When conduction electrons in Ag2BiScSe4 (P2/m, no. 10) is calculated with HSE06 + SOC, the Seebeck coefficient at 300 K (doping 1e+18 per cm³) is -342 μV/K, the Seebeck coefficient at 300 K (doping 1e+19 per cm³) is -197 μV/K, the Seebeck coefficient at 300 K (doping 1e+20 per cm³) is -136 μV/K and the Seebeck coefficient at 300 K (doping 1e+21 per cm³) is -41 μV/K.

We ran HSE06 + SOC on electrons in HgBeS2 (Pna21) and found that its Seebeck coefficient at 300 K (doping 1e+18 per cm³) is -322 μV/K, its Seebeck coefficient at 300 K (doping 1e+19 per cm³) is -143 μV/K and its Seebeck coefficient at 300 K (doping 1e+20 per cm³) is -40 μV/K.

When conduction electrons in YIr4B4 (P42/n, no. 86) is calculated with r²SCAN + SOC (remark: The undoped crystal's own electrons and holes change the coefficient by 10 μV/K or more up to 10²¹ per cm³ at 300 K, up to 10²¹ at 600 K and up to 10²¹ at 900 K, and the second set's often at heavier doping and lower temperature too. Those values, of which some even have their sign reversed, hang on the overlap, and on giving electrons and holes the same relaxation time. r2SCAN can close a real gap. HSE06 gives these bands no gap), the Seebeck coefficient at 300 K (doping 1e+18 per cm³) is 9 μV/K, the Seebeck coefficient at 300 K (doping 1e+19 per cm³) is 9 μV/K, the Seebeck coefficient at 300 K (doping 1e+20 per cm³) is 10 μV/K and the Seebeck coefficient at 300 K (doping 1e+21 per cm³) is 10 μV/K.

When electrons in TiSiO4 (F-43m) is calculated with r²SCAN + SOC, the Seebeck coefficient at 300 K (doping 1e+18 per cm³) is -754 μV/K, the Seebeck coefficient at 300 K (doping 1e+19 per cm³) is -556 μV/K, the Seebeck coefficient at 300 K (doping 1e+20 per cm³) is -358 μV/K and the Seebeck coefficient at 300 K (doping 1e+21 per cm³) is -171 μV/K.

We ran HSE06 + SOC on holes in Ruddlesden–Popper Sr3Ti2O7 (I4/mmm) and found that its Seebeck coefficient at 300 K (doping 1e+18 per cm³) is 627 μV/K, its Seebeck coefficient at 300 K (doping 1e+19 per cm³) is 429 μV/K, its Seebeck coefficient at 300 K (doping 1e+20 per cm³) is 240 μV/K and its Seebeck coefficient at 300 K (doping 1e+21 per cm³) is 116 μV/K.

When p-type carriers in Ba2Sr2P2O (I4/mmm, no. 139) is calculated with r²SCAN + SOC (remark: The undoped crystal's own electrons and holes change the coefficient by 10 μV/K or more up to 10¹⁸ per cm³ at 900 K, and the second set's often at heavier doping and lower temperature too. Those values hang on the gap, and on giving electrons and holes the same relaxation time. r2SCAN usually makes a gap too narrow. HSE06 gives these bands a gap of 1.19 eV), the Seebeck coefficient at 300 K (doping 1e+18 per cm³) is 424 μV/K, the Seebeck coefficient at 300 K (doping 1e+19 per cm³) is 239 μV/K, the Seebeck coefficient at 300 K (doping 1e+20 per cm³) is 111 μV/K and the Seebeck coefficient at 300 K (doping 1e+21 per cm³) is 52 μV/K.

When conduction electrons in NaTbSe2 (R-3m, no. 166) is calculated with hybrid DFT (HSE06), the Seebeck coefficient at 300 K (doping 1e+18 per cm³) is -518 μV/K, the Seebeck coefficient at 300 K (doping 1e+19 per cm³) is -321 μV/K, the Seebeck coefficient at 300 K (doping 1e+20 per cm³) is -142 μV/K and the Seebeck coefficient at 300 K (doping 1e+21 per cm³) is -38 μV/K.

We ran HSE06 + SOC on conduction electrons in KMgSb (P4/nmm, no. 129) and found that its Seebeck coefficient at 300 K (doping 1e+18 per cm³) is -375 μV/K, its Seebeck coefficient at 300 K (doping 1e+19 per cm³) is -188 μV/K, its Seebeck coefficient at 300 K (doping 1e+20 per cm³) is -66 μV/K and its Seebeck coefficient at 300 K (doping 1e+21 per cm³) is -45 μV/K.